NbWC2 in P63/mmc; r²SCAN; cell volume V (Z = 4) 173.8 Å³